## Y2PtSe in R-3m
DFT (r2SCAN) results
wavelength (dip in reflectance): 470 nm
reflectance (dip in reflectance): 20 %

## Ti5Al2C3 in R-3m, C 1s core level, reference: graphite, in space group 194
DFT (r2SCAN) results
binding energy from the Fermi level: 281.57 eV
binding energy shift: -2.83 eV
initial state part of the shift: -1.62 eV
screening part of the shift: -1.20 eV

## orthorhombic FrTl3Cl4 in Cmmm, no. 65
r2SCAN+rVV10 results
hole mass (along a): 1.2 m_e
hole mass (along c): 1.2 m_e
hole mass (along b): 1.8 m_e

## Fe(110)/TiO2(110) (brookite type)
r2SCAN+rVV10 with HSE06 band edges results
electron barrier: 0.41 eV

## monoclinic La2HfO5 in C2/c, no. 15
DFT (r2SCAN) results
bulk modulus: 146 GPa

## orthorhombic Ba2SnSb2 in Cmc21, no. 36, at 300 K
r2SCAN+rVV10 results
lattice thermal conductivity within one 100 nm grain (a): 1.3 W/(m K)
lattice thermal conductivity within one 100 nm grain (b): 0.61 W/(m K)
lattice thermal conductivity within one 100 nm grain (c): 0.67 W/(m K)

## cubic NbFeSb in F-43m, no. 216, Fe vacancy (V_Fe), in the growth that favours it most
r2SCAN with HSE06 band edges results
remark: further charges may be stable
formation energy with Fermi level at valence band top (charge +2): 0.08 eV
formation energy with Fermi level at valence band top (charge +1): 1.33 eV
formation energy with Fermi level at valence band top (charge 0): 2.59 eV

## rhombohedral CoPtF6 in R-3, no. 148
r2SCAN+U results
Curie temperature: 9.2 K
mean field temperature: 11 K
Curie Weiss temperature: 11 K
magnon bandwidth: 3.1 meV
spin wave stiffness: 13 meV Å²
exchange stiffness: 0.16 pJ/m

## rhombohedral ordered PbS0.2Se0.4Te0.4 in R3m, no. 160
DFT (r2SCAN) results
remark: doubtful
mean electronic relative permittivity: 18.51
long-wavelength refractive index (mean over directions): 4.302

## monoclinic Na3Sc2PaTe6 in C2/m, no. 12
r2SCAN+rVV10 results
mean Bader charge (Na): 0.85 e
mean Bader charge (Sc): 1.66 e
mean Bader charge (Pa): 1.85 e
mean Bader charge (Te): -1.29 e

## kagome-staircase Mn3V2O8
DFT (r2SCAN) results
shear modulus: 50 GPa
Young's modulus: 131 GPa

## Cmcm ZrSi2(001) deposited on F-43m SiC(110)
r2SCAN+rVV10 results
shortest distance across: 1.89 Å
interface dipole: -0.56 eV

## monoclinic Ca5VO6 in C2/m, no. 12, +1% uniaxial strain along [010]
r2SCAN+D3(BJ) results
remark: not the ground state
magnetic moment: 0.2 μB/atom

## Pd/BP(001) Schottky junction
DFT (r2SCAN) results
interface energy: -0.35 J/m²

## monoclinic Cs2K3NaI6 in Cm, no. 8
DFT (r2SCAN) results
mean distance from K to its 6 nearest neighbours: 3.551 Å
mean distance from Na to its 6 nearest neighbours: 3.377 Å

## orthorhombic In2Ga7Sn in Cmmm, no. 65
DFT (r2SCAN) results
mean Bader charge (In): 0.21 e
mean Bader charge (Ga): -0.06 e
mean Bader charge (Sn): -0.02 e

## orthorhombic TiTa2C3 in Immm, no. 71
DFT (r2SCAN) results
width of hyperbolic range: 0.00 eV
mean interband ε2 from 800 to 2500 nm: 13

## tetragonal ScTi2Co2 in I4/mmm, no. 139
DFT (r2SCAN) results
shear modulus: 39.9 GPa
Young's modulus: 109 GPa
Poisson ratio: 0.37
density: 5.44 g/cm³
hydrostatic bulk modulus: 139 GPa
universal anisotropy index: 0.55

## monoclinic ordered ZnSiAs0.5P1.5 in C2, no. 5, p-type conduction
r2SCAN with spin–orbit coupling results
highest power factor over relaxation time (with a coefficient of at least 100 microvolt per K, 300 K): 12 ×10¹⁰ W/(m K² s)

## Ca3Mg in P63/mmc
DFT (r2SCAN) results
states at the Fermi level per eV per atom of its element (Ca 3d): 0.98

## Ca2Pd3Bi5 in Cmc21
r2SCAN+rVV10 results
computed band gap with spin-orbit coupling: 0.00 eV

## monoclinic ordered Au2Ga0.5Al0.5 in P21/c, no. 14
DFT (r2SCAN) results
quadrupole coupling size (Al): 9.62 MHz
highest NQR line (Al): 2.63 MHz

## melt-quenched amorphous O63.64La18.18Si18.18, substitutional Ca on the La site (Ca_La), mean over sites, Fermi level at the valence band's top, against fcc Ca and double hcp La
DFT (r2SCAN) results
remark: the same calculation in HSE06 failed its lab check; a learned potential made the glass
formation energy (charge 0): 3.52 eV
formation energy (charge -1): 4.01 eV

## thortveitite-type Sc2Ge2O7, +1.5% biaxial strain in the (100) plane
MACE-MPA-0 (machine-learned potential) results
energy relative to the unstrained cell: 3.434 meV/atom
mean in-plane stress, positive in tension: 2.823 GPa